Computed values

compound	space group	system	theory	remark	result	lab value
tetragonal GaBP2	P-4m2, No. 115	-	DFT (LDA)	doubtful: the gap is so narrow that the bands may be inverted	hole mass (harmonic mean over directions) 0.255 m_e	-
MoP2	Cmc21	-	DFT (r2SCAN)	-	phonon-limited resistivity at 300 K along the best direction in r2SCAN 28.75 μΩ cm	-
ZnSe alloyed with 40% ZnS, co-doped with 10^16 cm⁻³ Na and 10^16 cm⁻³ Be and grown at 875 °C with an anion share of 0.9	-	-	r2SCAN	-	log10 of the holes per cm³ 16.93; acceptor level 0.105 eV; supersaturation -0.739 eV	-
orthorhombic BeSiO3	Aem2, No. 39	-	PBE0	-	calculated band gap 8.3 eV	-
trigonal CaAc2Te2F4	P-3m1, No. 164	-	hybrid DFT (HSE06)	-	magnetic moment 0.0 μB/atom	-
monoclinic RuP4	-	start: r²SCAN	G0W0 from r2SCAN	-	least direct gap by G0W0 from r2SCAN 1.41 eV; excess of the least direct gap over the band gap by G0W0 from r2SCAN 0.16 eV	band gap 0.38 eV (r, CdP4 type, powder, 300 to 500 K, thermal gap, twice the resistivity activation energy, resistivity vs temperature)
orthorhombic TiP2Se2S4	Fdd2, No. 43	-	DFT (r2SCAN)	-	formation energy -0.6 eV/atom	-
orthorhombic ZrTiSi2	Pmc2_1, No. 26	-	DFT-PBEsol	-	formation energy -0.9 eV/atom	-
Na2TiO3	Imm2	-	hybrid DFT (HSE06)	-	calculated least direct gap 5.40 eV; density 3.29 g/cm³; energy above competing phases 48 meV/atom	Na2TiO3 (phase not stated): density 3.19 g/cm³
γ-TiAl	P4/mmm	at 6 GPa	DFT-PBE	-	lowest optical phonon at the zone centre (negative if imaginary) 280.6 cm⁻¹	-
orthorhombic W8Si16H	Pmm2, No. 25	spin-paired calculation	DFT (r2SCAN)	-	density 9.80 g/cm³; cohesive energy 5.86 eV/atom; states at Fermi level 0.156 per eV per atom	-
trigonal Ag2H	P-3m1, No. 164	-	DFT-PBEsol	-	bulk modulus 122 GPa	-
orthorhombic RbLa2CuSe4	Cmcm, No. 63	-	DFT (r2SCAN)	-	formation energy -1.8 eV/atom	-
tetragonal Nb3ICl6	I4/mmm, No. 139	-	hybrid DFT (HSE06)	-	calculated least direct gap 1.04 eV	-
NiMnAc2O6	Fm-3m	-	PBE+U	-	largest atomic moment 2.83 μB; magnetisation 0.47 T; lead of parallel spins over the best other order 48 meV per magnetic atom	-
HfNI	-	freestanding sheet	vdW-DF2	-	electron affinity 4.2 eV	-
Fe5NiAs6	C2/m	-	DFT (r2SCAN)	-	density 7.53 g/cm³; cohesive energy 3.87 eV/atom; states at Fermi level 0.296 per eV per atom	-
trigonal LiCoTe2	P-3m1, No. 164	-	DFT-PBE	-	calculated band gap 0.0 eV	-
K3NaV2O7	C2/m	-	r2SCAN+rVV10	without LO-TO splitting	highest zone-center phonon 923 cm-1	-
hexagonal tungsten bronze KW3O9	P6/mmm, No. 191	-	DFT (r2SCAN)	-	formation energy -2.4 eV/atom	-
B2 RuAl	-	[110]–[001] shear strain: +3%	DFT-PBEsol	-	lowest optical phonon at the zone centre (negative if imaginary) 301.3 cm⁻¹; electron-phonon coupling constant λ 0.373; electrons' mean free path at 300 K 8.652 nm	-
rock-salt LiI(110) slab	-	6.3 Å thick film	DFT-PBEsol	-	mean distance to the nearest neighbour 2.869 Å; distance between the film's outermost nuclei 4.216 Å; shortest distance between two atoms 2.779 Å	-
monoclinic AgAuS	Cc, No. 9	-	r2SCAN+rVV10	-	magnetic moment 0.0 μB/atom	-
orthorhombic Sr2SnS4	Ama2, No. 40	-	DD-RSH-CAM with spin-orbit coupling	-	calculated band gap 4.3 eV	-